DFT results

compound & space group & theory & ΔE(VB1–VB2) [eV] \\
\hline
Fr$_{4}$PoSe & P4/mmm & r²SCAN+rVV10 & 0.00 \\
CuIn$_{5}$Se$_{8}$ & C2 & r²SCAN+rVV10 & 0.03 \\
NaLi$_{6}$TaO$_{6}$ & R$\bar{3}$m & DFT (r2SCAN) & 0.14 \\
C15H18O2 & P-1 & r²SCAN+rVV10 & 0.00 \\
KAg$_{3}$O$_{2}$ & Ibam & DFT (r2SCAN) & 0.20 \\
Li$_{2}$Sr$_{2}$Al(PO$_{4}$)$_{3}$ & P2$_{1}$/c & DFT (r2SCAN) & 0.00 \\
Cs2GeSe2S & C2/m & r²SCAN+rVV10 & 0.00 \\
RbPbNbS$_{4}$ & P2$_{1}$/m & r²SCAN+rVV10 & 0.00 \\
C$_{8}$H$_{12}$N$_{2}$O$_{2}$ & P2$_{1}$/c & r²SCAN+rVV10 & 0.00 \\
C$_{12}$H$_{14}$Cl$_{2}$N$_{2}$OS & P$\bar{1}$ & r²SCAN+rVV10 & 0.02 \\
BaAg$_{2}$Se$_{2}$ & I4$_{1}$/amd & r²SCAN+rVV10 & 0.00 \\
Cs$_{2}$PbBrCl$_{3}$ & I4mm & r²SCAN+rVV10 & 1.35 \\
C$_{7}$H$_{10}$N$_{2}$O & Pca2$_{1}$ & r²SCAN+rVV10 & 0.00 \\
Li2RbP & Pmmn & DFT (r2SCAN) & 0.26 \\
C18H10F6 & P-1 & r²SCAN+rVV10 & 1.41 \\
C$_{2}$H$_{2}$O$_{4}$ & Pbca & r²SCAN+rVV10 & 0.03 \\
NaCdInBr6 & P312 & r²SCAN+rVV10 & 0.00 \\